DFT results

[r2SCAN] Hf₆CrSb₂ (P6̄2m): maximum ρλ over the transport axes = 60.8 ×10⁻¹⁶ Ω m², transport spin polarization = 37 %
[r2SCAN with spin–orbit coupling] CaIrO3-type MgGeO₃, positive charge carriers (holes): thermoelectric power at room temperature and a carrier density of 1e+18 cm⁻³ = 689 μV/K, thermoelectric power at room temperature and a carrier density of 1e+19 cm⁻³ = 492 μV/K, thermoelectric power at room temperature and a carrier density of 1e+20 cm⁻³ = 303 μV/K, thermoelectric power at room temperature and a carrier density of 1e+21 cm⁻³ = 167 μV/K
[r2SCAN] Sc₃CoRh₂ (P4/mmm): number of electrons in occupied 3d states per Sc atom = 1.8, centroid of the occupied Sc 3d PDOS (E_F = 0) = -2.29 eV, number of electrons in occupied 3d states per Co atom = 7.9, centroid of the occupied Co 3d PDOS (E_F = 0) = -1.86 eV, number of electrons in occupied 4d states per Rh atom = 8.4, centroid of the occupied Rh 4d PDOS (E_F = 0) = -2.79 eV
[r2SCAN+rVV10] Y4SnSb2 (I-42d): magnitude of the Sb quadrupole coupling constant = 112 MHz, highest nuclear quadrupole resonance frequency of antimony = 33.4 MHz